First-principles data

| formula | symmetry | theory | result |
|---|---|---|---|
| Fr₄TiSe₄ | I4̄2m | r²SCAN+rVV10 | mean Bader effective charge QB of Fr 0.79 e; mean Bader effective charge QB of Ti 1.66 e; mean Bader effective charge QB of Se -1.20 e |
| LaU₂O₇ | P2₁/m | r²SCAN+U | mean Bader effective charge QB of La 2.17 e; mean Bader effective charge QB of U 2.97 e; mean Bader effective charge QB of O -1.16 e |
| Mg₂In₄Bi₃ | P1̄ | r²SCAN+rVV10 | mean Bader effective charge QB of Mg 1.46 e; mean Bader effective charge QB of In -0.10 e; mean Bader effective charge QB of Bi -0.84 e |
| LiTl₂UCl₆ | P2₁/c | r²SCAN+U | mean Bader effective charge QB of Li 0.92 e; mean Bader effective charge QB of Tl 0.77 e; mean Bader effective charge QB of U 2.12 e; mean Bader effective charge QB of Cl -0.77 e |